First-principles data

## Ir3Ge [I4/mcm]
MS1 results
cell volume (16 atoms): 222.6 Å³
volume per atom: 13.91 Å³

## K2MnSe3 [C2/c]
r²SCAN+rVV10 results
unit cell volume (Z = 4): 676.1 Å³

## YAg2Si2 [I4/mmm]
PET-OMAD-S (machine-learned potential) results
volume of the conventional unit cell: 178.5 Å³
number of atoms in the cell: 10

## HfTiC2 [Cmmm]
DFT (LDA) results
unit cell volume (8 atoms): 90.47 Å³

## open-framework Si (Si24)
DFT (r2SCAN) results
volume of the conventional unit cell: 520.9 Å³
number of atoms in the cell: 24

## In4AlSb5 [Cm]
DFT (r2SCAN) results
volume of the unit cell: 678.9 Å³
number of formula units Z: 2
volume per atom: 33.94 Å³

## ScNi2B2C [I4/mmm]
SevenNet-0 (machine-learned potential) results
cell volume: 121.5 Å³
number of atoms in the cell: 12
volume per atom: 10.13 Å³

## Sc3Ti5P8 [R-3m]
DFT (r2SCAN) results
volume of the unit cell (hexagonal axes): 796.9 Å³
number of atoms in the cell: 48

## TaRu3 [P6_3/mmc]
r²SCAN+rVV10 results
cell volume V (Z = 2): 115.3 Å³

## GdFe3B2 [P6/mmm]
DFT (r2SCAN) results
volume of the unit cell (Z = 1): 69.66 Å³

## TiCr3Al2C2 [P3m1]
DFT (PBEsol) results
conventional cell volume: 91.51 Å³
number of formula units Z: 1

## Li3Ca3Cu2P2 [R3m]
DFT (r2SCAN) results
unit cell volume (hexagonal axes): 583.8 Å³
number of atoms in the cell: 30
volume per atom: 19.46 Å³

## Ba4Co6F19 [C2]
r²SCAN+U results
volume of the unit cell (58 atoms): 840.4 Å³

## MoZn4Cd2 [I4/mmm]
optB86b-vdW results
cell volume: 251.0 Å³
number of formula units Z: 2
volume per atom: 17.93 Å³

## K2LiF3 [C2/c]
DFT (PBEsol) results
unit-cell volume: 377.7 Å³
number of atoms in the cell: 24

## CsMoMn3O9 [P-6c2]
PBE+U results
cell volume: 493.4 Å³
number of atoms in the cell: 28